DFT results

crystal & space group & case & method & result \\
\hline
Ti$_3$HfSr$_4$O$_{12}$ & Cmmm, no. 65 & electron transport & r2SCAN + SOC & largest ratio of power factor to scattering time at 600 K with a thermopower of at least 100 μV/K in magnitude 15 ×10¹⁰ W/(m K² s) \\
WMg$_3$O$_6$ & R-3, no. 148 & - & r2SCAN shifted to the HSE06 gap & direct absorption onset at α = 1 μm⁻¹ 4.92 eV; theoretical onset energy in excess of the band gap E$_g$ 0.09 eV; direct absorption onset at α = 10 μm⁻¹ 5.11 eV; direct contribution to the absorption coefficient at 589 nm 0.00 per μm; η$_{max}$ of an ideal 0.5 μm thick solar cell (direct transitions only) 0.0 % \\
ZnCa$_3$O & Pm-3m, no. 221 & (110) face & r²SCAN & WF 2.66 eV \\
double perovskite ReBa$_2$LiO$_6$ & - & - & r²SCAN & Frohlich constant for electrons 3.11; electron-polaron binding energy E$_b$ 195 meV; polaronic electron mass 2.1 m0; hole–LO-phonon Fröhlich coupling α$_h$ 5.17; polaronic binding energy of a hole 335 meV; mean polar LO phonon energy 60 meV \\